[r²SCAN+rVV10] Rb2LaNpTe4 [P2/m]: total spin moment = 0.00 μB/formula unit
[r²SCAN+U] BaV13O18 [No. 1]: magnetic moment per formula unit = 3.00 μB
[r²SCAN+rVV10] CoNbO4 [No. 12]: magnetic moment = 0.00 μB/formula unit
[r²SCAN+rVV10] Y4C7 [No. 14]: total spin moment = 0.00 μB per formula unit
[DFT-HSE06] Zn5O2F6 [No. 212]: total spin moment = 0.00 μB/formula unit
[r²SCAN+U] Li3Mn4O8 [No. 12]: total spin moment = 1.00 μB/formula unit
[DFT-PBEsol] Cu4AsTe3 [No. 42]: net magnetic moment = 0.00 μB/formula unit
[DFT-PBEsol] MnRuPt6 [Fm-3m]: magnetic moment = 0.00 μB per formula unit
[DFT-r2SCAN] Cs2SiSe4 [C2/m]: magnetic moment = 0.00 μB/formula unit
[DFT-r2SCAN] CoCuSi4 [No. 166]: magnetic moment per formula unit = 0.00 μB
[DFT-r2SCAN] BiScO4 [No. 15]: magnetic moment per formula unit = 0.00 μB
[DFT-r2SCAN] Al2(N3)3N [No. 166]: net magnetic moment = 0.00 μB per formula unit
[r²SCAN+rVV10] BiNi3O6 [No. 12]: total magnetic moment = 3.0 μB/formula unit
[MS-B86bl] MnIrRhSn [Pmmm] (remark: not the ground state): total magnetic moment = 4.57 μB per formula unit
[MVS] FeNbO4 [No. 30] (remark: not the ground state): net moment = 5.00 μB/formula unit
[DFT-HSE06] CdHfO3 [No. 148]: net magnetic moment = 0.00 μB per formula unit